Computed values

Bi3O10P2 (P-1, triclinic) was studied in DFT-r2SCAN, where its ωp equals 0.56 eV, its r.m.s. Fermi speed equals 0.91 ×10⁵ m/s, its product of electrical resistivity ρ and carrier mean free path λ equals 157 ×10⁻¹⁶ Ω m², its lowest Drude plasma frequency equals 0.38 eV, its largest intraband plasma frequency equals 0.78 eV and its ρ0λ along the best axis equals 89.0 ×10⁻¹⁶ Ω m².
Within r2SCAN+rVV10, Pt (111) deposited on LiYF4 (112) (scheelite structure) (remark: this method failed a lab check: a work of adhesion's change between two substrates) is found to have an interfacial work of separation of 0.49 J/m^2, an adhesion work (no more than twice the surface energy of the metal) of 0.49 J/m^2 and a Young–Dupré contact angle of 140 degrees.
The (10-10) surface of Ti6PtGe2 (P-62m) (12.4 Å film) was studied in GAM, where its electronic density of states near the Fermi level (within about 0.2 eV) equals 1.308 states/eV per atom.
Within DFT-r2SCAN, Ce3N6NdPr2 (C2/m, monoclinic) is found to have a Bader volume averaged over Ce sites of 17.8 Å³, a Bader volume averaged over Pr sites of 18.8 Å³, a Bader volume averaged over Nd sites of 18.1 Å³ and a Bader volume averaged over N sites of 15.4 Å³.
Within DFT-r2SCAN, the Mg2La/InP (100) metal-semiconductor junction is found to have an interfacial energy of -1.61 J/m^2.
Within DFT-PBEsol, 2H-Au (uniaxial [11-20] strain of -1%) is found to have a lowest zone-center optical phonon frequency (negative if imaginary) of 36.17 cm-1.
Within DFT-r2SCAN, AlAu2Cu6 (C2/m, monoclinic) is found to have an unscreened Drude plasma frequency ħω_p of 7.26 eV, a minimum unscreened plasma energy over polarizations of 6.72 eV, a plasmonic quality factor −ε1/ε2 at 633 nm of 1.5, a solar absorptivity of the opaque material of 23 %, a daylight transmittance of a 10 nm film of 37 % and a spectral width of the indefinite-permittivity range of 0.00 eV.
Within DFT-r2SCAN, AlCa3N3 (Cmce, orthorhombic) (remark: without LO-TO splitting) is found to have a maximum zone-center phonon frequency (no LO-TO splitting) of 679 cm-1.